1. Al5InLa5 [P-6m2, #187]: DFT (r2SCAN) electron phonon coupling lambda 0.49, three lowest branches share of lambda 22 %, superconducting temperature 0.74 K, superconducting temperature anisotropic 0.71 K, superconducting temperature by McMillan's formula 0.87 K, superconducting temperature by Allen and Dynes formula 0.89 K
2. Sc3Si5 [Fdd2, #43]: DFT (r2SCAN) electron phonon coupling lambda 0.36, three lowest branches share of lambda 16 %, superconducting temperature 0.19 K, superconducting temperature anisotropic 0.22 K, superconducting temperature by McMillan's formula 0.22 K, superconducting temperature by Allen and Dynes formula 0.22 K